divanadium carbide (#164) | DFT (r2SCAN) | F_vib(50 K): 75 meV per atom | F_vib(100 K): 75 meV per atom | F_vib(200 K): 69 meV per atom | F_vib(298 K): 56 meV per atom | F_vib(600 K): -16 meV per atom | F_vib(1000 K): -167 meV per atom
chalcopyrite ZnSnSb₂(100)/cubic InAs(100) interface, fit 3 | r²SCAN+rVV10 with HSE06 band edges (remark: not checked against measurements) | valence band offset (ZnSnSb₂ relative to InAs): 0.60 eV | conduction band offset (ZnSnSb₂ relative to InAs): 0.67 eV